Calculated properties

| Crystal | Space group | Theory | Unit cell volume (Z = 1) [Å³] | Volume per atom [Å³] |
|---|---|---|---|---|
| Ru4Pd2Ag7Zn2Ge3 | P4/mmm | DFT (PBEsol) | 266.4 | 14.80 |